niobium indium sulfide (NbIn$_{4}$S$_{2}$) in P3m1 by r2SCAN → unit cell volume (Z = 1) 163.7 Å³
Cd$_{3}$Zn$_{3}$S$_{2}$Te$_{4}$ in P3m1 by r2SCAN → unit cell volume 343.1 Å³, number of atoms in the cell 12, volume per atom 28.60 Å³
LaTlSTe in R3m by r2SCAN+SOC → volume of the unit cell (hexagonal axes, Z = 3) 404.8 Å³, volume per atom 33.73 Å³
Co3Mn in Pm-3m by PBE (remark: doubtful) → volume of the unit cell (Z = 1) 41.32 Å³, volume per atom 10.33 Å³
SnGe3 in I-42d by PET-OMAD-S (machine-learned potential) → unit cell volume 408.6 Å³, number of formula units Z 4
Sc2Pb4NbBiO12 in Pmm2 by PBEsol → cell volume (20 atoms) 280.8 Å³
Ba$_{3}$Sc$_{2}$ZrSO$_{8}$ in C2/m by PBEsol → conventional cell volume 460.0 Å³, number of formula units Z 2
CoCu$_{2}$Al$_{4}$ intermetallic in Cmmm by r2SCAN → conventional cell volume (14 atoms) 189.1 Å³
iron germanide (Fe$_{3}$Ge$_{2}$) in P$\bar{6}$m2 by PET-OMat-S (machine-learned potential) → unit cell volume 68.41 Å³, number of formula units Z 1
lutetium niobium oxide (LuNbO$_{4}$) in P2/c by r2SCAN → unit cell volume 141.9 Å³, number of atoms in the cell 12
Y2NiIrAl in Imm2 by r2SCAN → unit cell volume 194.4 Å³, number of atoms in the cell 10, volume per atom 19.44 Å³
barium calcium lead selenide (Ba$_{2}$CaPbSe$_{4}$) in P2/m by PBEsol → unit cell volume 247.2 Å³, number of atoms in the cell 8
AuCuAl intermetallic in Ama2 by r2SCAN → unit-cell volume 172.2 Å³, number of formula units Z 4
Hf$_{2}$CO in P4/mmm by MACE-MPA-0 (machine-learned potential) → unit-cell volume 47.88 Å³, number of formula units Z 1
Ca2FeZrO6 in P21/c by r2SCAN+U → cell volume (20 atoms) 237.6 Å³, volume per atom 11.88 Å³
indium aluminum sulfide (InAlS$_{3}$) in Cm by SevenNet-l3i5+D3(BJ) (machine-learned potential) → cell volume V 413.1 Å³, number of formula units Z 4
Pd$_{3}$P$_{2}$S$_{8}$ in P$\bar{3}$m1 by r2SCAN+rVV10 → cell volume 296.5 Å³, number of atoms in the cell 13
ordered W$_{0.5}$Mo$_{0.5}$S$_{2}$ in Cmm2 by vdW-DF3-opt1 → volume of the unit cell 216.1 Å³, number of atoms in the cell 12
Ga$_{3}$AlP$_{3}$As in R3m by SevenNet-0 (machine-learned potential) → unit-cell volume (hexagonal axes) 515.3 Å³, number of atoms in the cell 24
MgSc$_{6}$Sn intermetallic in P$\bar{6}$m2 by LDA → conventional cell volume (Z = 1) 174.1 Å³
tantalum niobium carbide (TaNbC$_{2}$) in R$\bar{3}$m by PBE → unit cell volume (hexagonal axes) 135.0 Å³, number of formula units Z 3
lithium gold oxide (LiAuO$_{2}$) in Cmcm by PBEsol+D3(BJ) → unit cell volume (16 atoms) 189.5 Å³, volume per atom 11.84 Å³
magnesium beryllium cadmium selenide (MgBeCdSe$_{3}$) in Cc by SevenNet-l3i5 (machine-learned potential) → volume of the unit cell (Z = 4) 579.5 Å³, volume per atom 24.15 Å³
ordered Pt$_{3}$Si$_{0.5}$Ge$_{1.5}$ in C2/m by MACE-MPA-0 (machine-learned potential) → unit cell volume (20 atoms) 321.5 Å³